Simulation summary

[HSE06] BeAsP (space group No. 4): unit cell volume (6 atoms) = 112.1 Å³
[r2SCAN] potassium sodium chromium chloride K3NaCrCl6 (space group No. 166): volume of the unit cell (hexagonal axes, 33 atoms) = 950.4 Å³
[PET-MAD-S 1.6 (machine-learned potential)] Sr6N2BiSb (space group No. 225): unit cell volume (40 atoms) = 1124 Å³, volume per atom = 28.10 Å³
[MACE-MPA-0 (machine-learned potential)] Si2GeSn (space group P-4m2): cell volume = 98.18 Å³, number of atoms in the cell = 4
[r2SCAN] lithium copper platinum oxide Li3Cu2PtO6 (space group No. 12): volume of the unit cell = 219.4 Å³, number of atoms in the cell = 24
[PBE] rock-salt KCl: volume of the conventional unit cell (Z = 4) = 259.9 Å³, volume per atom = 32.49 Å³
[PW91] Sc-Au compound ScAu2 (space group No. 139): volume of the conventional unit cell (6 atoms) = 110.6 Å³
[PET-MAD-S 1.6 (machine-learned potential)] Zn2SeTe (space group No. 166): unit cell volume (hexagonal axes) = 252.7 Å³, number of formula units Z = 3
[r2SCAN] thallium manganese aluminum oxide TlMn3AlO8 (space group No. 166): unit cell volume (hexagonal axes) = 565.9 Å³, number of atoms in the cell = 39
[PET-OMat-S (machine-learned potential)] CdCoO2 (space group P4/mmm): cell volume V = 48.11 Å³, number of formula units Z = 1
[revTPSS] Sr-Cu compound SrCu2 (space group No. 227): unit cell volume (Z = 8) = 453.0 Å³, volume per atom = 18.88 Å³
[r2SCAN] barium scandium gallium oxide Ba24Sc23GaO60 (space group No. 6): unit cell volume = 1683 Å³, number of formula units Z = 1
[r2SCAN+rVV10] huangite CaAl6(SO4)4(OH)12: unit cell volume (hexagonal axes, 153 atoms) = 1380 Å³, volume per atom = 9.020 Å³
[r2SCAN] AlBN2 (space group P21): cell volume (80 atoms) = 745.6 Å³, volume per atom = 9.320 Å³
[SevenNet-0 (machine-learned potential)] Sr2CaMg3 (space group P4/mmm): unit-cell volume = 210.2 Å³, number of formula units Z = 1, volume per atom = 35.03 Å³
[HSE06] Sr4Ir4Ga2SiGe (space group No. 107): cell volume V (24 atoms) = 561.4 Å³
[r2SCAN] MgCd4HgSe4S2 (space group No. 8): unit cell volume = 657.6 Å³, number of atoms in the cell = 24
[GFN1-xTB (tight binding)] WC-type VN: conventional cell volume (2 atoms) = 15.61 Å³, volume per atom = 7.804 Å³
[PBEsol] scandium indium aluminum oxide ScInAl2O6 (space group No. 146): unit-cell volume (hexagonal axes) = 309.3 Å³, number of atoms in the cell = 30, volume per atom = 10.31 Å³
[r2SCAN] Tc-Rh compound Tc3Rh (space group No. 59): unit cell volume = 112.0 Å³, number of atoms in the cell = 8
[PBE] CoPd (space group P-6m2): unit cell volume = 26.76 Å³, number of atoms in the cell = 2, volume per atom = 13.38 Å³
[r2SCAN+rVV10] Au2P2S6 (space group C2/m): volume of the unit cell = 433.2 Å³, number of formula units Z = 2
[PBE] tantalum aluminum germanide Ta4AlGe (space group No. 22): unit-cell volume = 822.7 Å³, number of formula units Z = 8
[vdW-DF2] CaGeF6 (space group No. 166): conventional cell volume (hexagonal axes, 24 atoms) = 295.6 Å³